With r2SCAN+U, we obtain for Ni$_{5}$HfO$_{4}$(BO$_{3}$)$_{2}$ (space group No. 62) a shear modulus of elasticity of 80.7 GPa, an elastic modulus of 211 GPa, a ν of 0.30, a volumetric mass density of 6.17 g cm⁻³, a bulk modulus of elasticity of 177 GPa and a universal elastic anisotropy index of 0.56.
With hybrid DFT (HSE06), we obtain for Y3TiO (space group Pm-3m) a calculated VBM–CBM gap of 0.00 eV.
With r2SCAN and r2SCAN+rVV10, we obtain for ZrSnSe$_{4}$ (space group No. 44) a highest polar LO phonon frequency of 298 1/cm.
Calculations on Cu$_{4}$CoGe$_{2}$S$_{7}$ (space group No. 5) (300 K) with DFT (r2SCAN) yield a median mean free path Λ of thermal energy carriers of 190 nm, a median phonon group velocity (heat-carrying modes) of 3.0 km/s and a τ$_{median}$ of heat-conducting phonons of 58 ps.
Calculations on Ba vacancy in BaAgSeF (space group P4/nmm) (in the growth that favours it most) with r2SCAN with HSE06 band edges (remark: further charges may be stable) yield an E$_{f}$(q = -2, E$_{F}$ = E$_{VBM}$) of 2.66 eV.
With DFT (r2SCAN), we obtain for Cu$_{4}$AuAl (space group No. 12) a volume of 13.0 A^3/atom.
With DFT (r2SCAN), we obtain for Mn3Pt (space group P63/mmc) a largest atom-resolved magnetic moment of 3.95 Bohr magnetons, a saturation magnetisation μ_0M_s of 0.73 T, a Fermi-level spin polarization magnitude of 22 % and an energy of the lowest non-ferromagnetic order relative to the ferromagnetic state of -209 meV per magnetic atom. In the lab, Mn3Pt (phase not stated) shows an ordered moment of 3 μB (for Mn, triangular structure, neutron diffraction).
With hybrid DFT (HSE06), we obtain for the $\mathrm{F_{Se}}$ defect in 4M-YSeF (Wyckoff 2e, x = 0.16, y = 0.25, z = 0.99) a trap level E$_{t}$ − E$_{v}$ (+/0) of 2.98 eV and a trap depth E$_{c}$ − E$_{t}$ (+/0) of 0.07 eV.